{"compound": "AgInSn", "space_group": "Ima2, orthorhombic", "method": "DFT (PBEsol)", "lowest zone-center optical phonon frequency (negative if imaginary) [cm-1]": 43.87}
{"compound": "MgSeF", "space_group": "C2/m, monoclinic", "method": "DFT (PBEsol)", "lowest zone-center optical phonon frequency (negative if imaginary) [cm-1]": 84.85}
{"compound": "SrRu2S4O2", "space_group": "C2, monoclinic", "system": "+2% biaxial strain in the (001) plane", "method": "MACE-MPA-0 (machine-learned potential)", "remark": "doubtful: it relaxed to a cell whose proportions differ from the given one's by over 8%", "lowest zone-center optical phonon frequency (negative if imaginary) [cm-1]": -41.29}
{"compound": "PdAg5", "space_group": "Cmmm, orthorhombic", "system": "+0.8% biaxial strain in the (100) plane", "method": "r2SCAN meta-GGA", "lowest zone-center optical phonon frequency (negative if imaginary) [cm-1]": 93.06}